{"formula": "ZnBe₂N₂", "sg": "Immm, orthorhombic", "xc": "BEEF-vdW", "conventional cell volume (Z = 6) [Å³]": 276.3}